{"formula": "AgInP₂Se₆", "sg": "P3̄1c, No. 163", "case": "nanosheet, number of layers: 2", "xc": "HSE06+D3", "cleavage energy [J/m²]": 0.2}